Calculated properties

1. CaMn7O12 [Im-3]: r²SCAN ρ$_{calc}$ 5.14 g/cm3, energy above the convex hull of competing phases -9 meV/atom, cohesive energy 5.17 eV/atom, DOS at E$_{F}$ 0.13 per eV per atom
2. Sc$_{2}$Se$_{3}$ (scandium(III) selenide) [P3m1]: r²SCAN ρ$_{calc}$ 4.38 g/cm3, energy above the convex hull of competing phases 42 meV/atom, cohesive energy 5.06 eV/atom [experiment: Sc2Se3 (Fddd): cohesive energy 4.91 eV per atom (heats of formation); Sc2Se3 (Sc2S3 type, orthorhombic, Fddd): density 4.55 g/cm³ (298 K)]
3. barium molybdenum arsenide (BaMo$_{2}$As$_{2}$) [Amm2]: r2SCAN+rVV10 ρ$_{calc}$ 6.18 g/cm3, energy above the convex hull of competing phases 32 meV/atom, cohesive energy 4.75 eV/atom, DOS at E$_{F}$ 0.52 per eV per atom
4. KNa$_{2}$PO$_{4}$ [P$\bar{1}$]: r2SCAN+rVV10 ρ$_{calc}$ 2.75 g/cm3, energy above the convex hull of competing phases 8 meV/atom, cohesive energy 4.67 eV/atom